{"compound": "LiScPdSn", "space_group": "F-43m", "method": "PBE", "density [g/cm3]": 6.60, "E_hull (compound itself excluded from the hull) [meV/atom]": -82, "cohesion energy [eV per atom]": 3.94}
{"compound": "Ca5Hg2Ir", "space_group": "#69", "method": "r2SCAN", "density [g/cm3]": 5.73, "cohesion energy [eV per atom]": 2.77, "density of states at the Fermi level [per eV per atom]": 0.65}
{"compound": "AsLa2RhTe", "space_group": "#194", "method": "PBE", "density [g/cm3]": 7.13, "cohesion energy [eV per atom]": 5.34, "density of states at the Fermi level [per eV per atom]": 0.05}
{"compound": "NiSr8Y", "space_group": "#166", "method": "r2SCAN", "density [g/cm3]": 2.89, "cohesion energy [eV per atom]": 2.37, "density of states at the Fermi level [per eV per atom]": 0.56}
{"compound": "NiPtS2", "space_group": "#47", "method": "r2SCAN", "density [g/cm3]": 7.71, "E_hull (compound itself excluded from the hull) [meV/atom]": 25, "cohesion energy [eV per atom]": 4.55}
{"compound": "V2CH", "space_group": "#166", "method": "PBE", "density [g/cm3]": 5.63, "cohesion energy [eV per atom]": 5.69, "density of states at the Fermi level [per eV per atom]": 0.55}
{"compound": "AgAu2Sn3Sb3", "space_group": "R3m", "method": "r2SCAN", "density [g/cm3]": 8.97, "cohesion energy [eV per atom]": 3.03, "density of states at the Fermi level [per eV per atom]": 0.448}
{"compound": "AsFe2", "space_group": "#129", "method": "r2SCAN", "density [g/cm3]": 7.39, "cohesion energy [eV per atom]": 4.10, "density of states at the Fermi level [per eV per atom]": 0.43}
{"compound": "Na3AlF6", "space_group": "Ia-3d", "system": "no spin", "method": "r2SCAN+rVV10", "density [g/cm3]": 2.61, "cohesion energy [eV per atom]": 4.58, "experiment": "Na3AlF6 (cryolite, monoclinic, P21/c): density 2.97 g/cm³ (specific gravity)"}
{"compound": "YHBr", "space_group": "R-3m", "method": "rev-vdW-DF2", "density [g/cm3]": 4.71, "E_hull (compound itself excluded from the hull) [meV/atom]": -65, "density of states at the Fermi level [per eV per atom]": 0.18}
{"compound": "Y6Ni2Zn", "space_group": "Immm", "system": "no spin", "method": "r2SCAN+rVV10", "density [g/cm3]": 5.42, "cohesion energy [eV per atom]": 4.43, "density of states at the Fermi level [per eV per atom]": 0.858}
{"compound": "MnNaO2", "space_group": "#122", "method": "r2SCAN+U", "density [g/cm3]": 3.79, "experiment": "MnNaO2 (β, Pmmn): density 4.2 g/cm³"}
{"compound": "anti-ThCr2Si2-type BiLa2O2", "method": "r2SCAN+rVV10", "density [g/cm3]": 7.39, "E_hull (compound itself excluded from the hull) [meV/atom]": -104, "cohesion energy [eV per atom]": 6.30, "density of states at the Fermi level [per eV per atom]": 0.15}
{"compound": "LiPt2", "space_group": "Fd-3m", "method": "PBEsol", "density [g/cm3]": 13.31, "density of states at the Fermi level [per eV per atom]": 0.36}
{"compound": "KICl2", "space_group": "P4/mmm", "method": "r2SCAN+rVV10", "density [g/cm3]": 2.86, "E_hull (compound itself excluded from the hull) [meV/atom]": 58, "cohesion energy [eV per atom]": 2.50}
{"compound": "AgCu2PSSe3", "space_group": "#31", "method": "r2SCAN", "density [g/cm3]": 5.33, "E_hull (compound itself excluded from the hull) [meV/atom]": 6, "cohesion energy [eV per atom]": 3.30}
{"compound": "HfLuO4Rb", "space_group": "#10", "method": "r2SCAN+rVV10", "density [g/cm3]": 6.76, "E_hull (compound itself excluded from the hull) [meV/atom]": 72, "cohesion energy [eV per atom]": 6.70}
{"compound": "Be2HfF8", "space_group": "I-4", "method": "r2SCAN", "density [g/cm3]": 5.13, "E_hull (compound itself excluded from the hull) [meV/atom]": 78, "cohesion energy [eV per atom]": 5.59}
{"compound": "B1 BaTe", "system": "(110) biaxial strain, ε = -1%", "method": "PBEsol", "density [g/cm3]": 5.310, "mean nearest-neighbour (NN) spacing [Å]": 3.440, "shortest bond length from Te to its first coordination sphere [Å]": 3.440, "maximum first-shell bond length around tellurium [Å]": 3.471, "relative change in the (110) interplanar spacing [%]": 0.770, "experiment": "unstrained BaTe (Fm-3m): density 5.13 g/cm³ (298 K)"}
{"compound": "K2O8PbS2", "space_group": "#166", "method": "r2SCAN", "density [g/cm3]": 4.37, "E_hull (compound itself excluded from the hull) [meV/atom]": -19, "cohesion energy [eV per atom]": 4.40, "experiment": "density 4.36 g/cm³ (trigonal, powder, calculated from lattice parameters, X-ray)"}
{"compound": "Cr2Ti2CN3", "space_group": "I4/mmm", "method": "r2SCAN", "density [g/cm3]": 5.66, "cohesion energy [eV per atom]": 5.95, "density of states at the Fermi level [per eV per atom]": 0.227}
{"compound": "FeMn3", "space_group": "#194", "method": "PBE", "density [g/cm3]": 8.65, "E_hull (compound itself excluded from the hull) [meV/atom]": 51, "cohesion energy [eV per atom]": 4.11, "density of states at the Fermi level [per eV per atom]": 1.16}
{"compound": "BCl2H4Tl3", "space_group": "#156", "method": "vdW-DF-cx", "density [g/cm3]": 6.46}
{"compound": "AgBiSe2", "space_group": "#156", "method": "r2SCAN+rVV10", "density [g/cm3]": 7.24, "E_hull (compound itself excluded from the hull) [meV/atom]": 33, "cohesion energy [eV per atom]": 3.08, "experiment": "AgBiSe2 (room-temperature phase, hexagonal, P-3m1): density 7.94 g/cm³ (298 K, X-ray)"}